triclinic Cl1 Pd3 Pt3 S11 (space group P1), distant pair / r²SCAN+D3(BJ) / shortest Cl···Cl pair distance d$_{min}$: 5.802 angstrom